First-principles data

[r2SCAN+rVV10] rubidium sodium indium bromide RbNaIn2Br6 [R3]: energy spacing of the two uppermost valence bands = 1.45 eV
[r2SCAN+rVV10] rubidium thulium bismuth sulfide Rb3Tm2BiS6 [C2/m]: energy spacing of the two uppermost valence bands = 0.30 eV
[r2SCAN+rVV10] C13H9N3O4Se [P-1]: energy spacing of the two uppermost valence bands = 0.01 eV
[r2SCAN+rVV10] cesium rubidium tin iodide CsRbSnI4 [I4mm]: energy spacing of the two uppermost valence bands = 1.61 eV
[r2SCAN] Ag2ZrSe2S [C2/m]: energy spacing of the two uppermost valence bands = 0.10 eV
[r2SCAN] AcZn2PN4 [I-42m]: energy spacing of the two uppermost valence bands = 1.00 eV
[r2SCAN+rVV10] Tl3Zn2Cl2F5 [I4/mmm]: energy spacing of the two uppermost valence bands = 0.00 eV
[r2SCAN] rubidium platinum sulfide RbPt2S3 [R-3m]: energy spacing of the two uppermost valence bands = 0.15 eV
[r2SCAN] CuCdAlS3 [Cm]: energy spacing of the two uppermost valence bands = 0.35 eV
[r2SCAN+rVV10] C13H15O4P [P21]: energy spacing of the two uppermost valence bands = 0.00 eV
[r2SCAN+rVV10] cesium lithium silver selenide Cs2LiAgSe2 [Ibam]: energy spacing of the two uppermost valence bands = 0.05 eV
[r2SCAN+rVV10] cesium silver arsenide Cs3Ag3As2 [R-3m]: energy spacing of the two uppermost valence bands = 0.07 eV
[r2SCAN] bismuth zirconium oxide Bi2ZrO5 [Pnma]: energy spacing of the two uppermost valence bands = 0.27 eV
[r2SCAN+rVV10] Tb2TeS2 [Immm]: energy spacing of the two uppermost valence bands = 0.25 eV
[r2SCAN] potassium calcium zinc fluoride K4CaZn3F12 [Im-3m]: energy spacing of the two uppermost valence bands = 0.34 eV
[r2SCAN] potassium manganese chromium oxide K3MnCrO8 [R3m]: energy spacing of the two uppermost valence bands = 0.03 eV
[r2SCAN+rVV10] intermetallic RbKSr2Bi2 [P4mm]: energy spacing of the two uppermost valence bands = 0.00 eV
[r2SCAN] Hg4OF6 [P63mc]: energy spacing of the two uppermost valence bands = 0.00 eV
[r2SCAN+rVV10] InTiPSe5 [C2/m]: energy spacing of the two uppermost valence bands = 0.19 eV
[r2SCAN] Ba3SiN3H [Cmce]: energy spacing of the two uppermost valence bands = 0.00 eV
[r2SCAN] CsLiThF6 [P312]: energy spacing of the two uppermost valence bands = 0.05 eV
[r2SCAN] La6BO6N3 [Cmcm]: energy spacing of the two uppermost valence bands = 0.00 eV